Simulation summary

β-SrBr2 / r2SCAN+rVV10 / cell volume V (Z = 4): 397.4 Å³ / volume per atom: 33.12 Å³
Cd5HgS3Te3 in Cm / PET-MAD-S 1.6 (machine-learned potential) / cell volume V (Z = 2): 722.3 Å³ / volume per atom: 30.09 Å³
InPtLi2 in No. 216 / revTPSS / cell volume V (Z = 4): 248.3 Å³
AlPtSr2 in No. 160 / HISS / cell volume V (hexagonal axes): 412.9 Å³ / number of atoms in the cell: 12 / volume per atom: 34.41 Å³
BiN in No. 194 / r²SCAN / cell volume V: 68.68 Å³ / number of formula units Z: 2 / volume per atom: 17.17 Å³
Y2MgSiO6 in No. 87 / r²SCAN / cell volume V: 203.2 Å³ / number of formula units Z: 2
Na7H2P3O12 in No. 31 / GGA-PBEsol / cell volume V (Z = 2): 632.2 Å³ / volume per atom: 13.17 Å³
CuLuP2 in No. 129 / HISS / cell volume V: 128.4 Å³ / number of formula units Z: 2
Zn6CoLa in No. 123 / HSE03 (remark: not the ground state) / cell volume V: 150.4 Å³ / number of formula units Z: 1 / volume per atom: 18.80 Å³
SrFe2O6 in P-31m / GGA-PBEsol (remark: not the ground state) / cell volume V (9 atoms): 110.5 Å³
Cd2PbSnSeTe3 in No. 6 / r²SCAN / cell volume V: 275.5 Å³ / number of atoms in the cell: 8
Pd2Mg in No. 227 / optB86b-vdW / cell volume V (Z = 8): 405.3 Å³ / volume per atom: 16.89 Å³
IrRhO4 in No. 65 / SevenNet-0 (machine-learned potential) / cell volume V (12 atoms): 130.6 Å³ / volume per atom: 10.88 Å³
WO3 in No. 173 / r2SCAN+rVV10 / cell volume V (Z = 6): 349.4 Å³
Mn8Be6Si6O24SeS in No. 195 / HSE (remark: not the ground state) / cell volume V: 575.9 Å³ / number of atoms in the cell: 46
MgEuF4 in No. 36 / r²SCAN / cell volume V (24 atoms): 319.2 Å³ / volume per atom: 13.30 Å³